formula; space group; theory; result
Lu3AgO6; P-1; DFT-r2SCAN; "effective electron mass at 17° to the b* axis 0.86 mₑ; electron mass 20° off the c-axis 1.5 mₑ; m_e* at 13° from the (100) plane normal 6.5 mₑ"
Cs2PuBr4; I4/mmm; r²SCAN+U; local magnetic moment on Pu 5.53 μB